- CaCd2As2 (P-3m1): PET-OMAD-S (machine-learned potential) cell volume (5 atoms) 117.3 Å³, volume per atom 23.47 Å³